First-principles data

1. Y3AsTe2 (C2/m, monoclinic): r2SCAN+rVV10 EFG tensor eigenvalue Vzz for As 0.33 ×10²¹ V/m², asymmetry parameter of the electric field gradient at As 0.32, unsigned quadrupole coupling constant (QCC) of As 2.52 MHz, highest pure quadrupole resonance frequency of arsenic 1.28 MHz
2. YHfCu (I4/mmm, tetragonal): r2SCAN meta-GGA product of resistivity and electron mean free path along the least favourable axis 65.6 ×10⁻¹⁶ Ω m²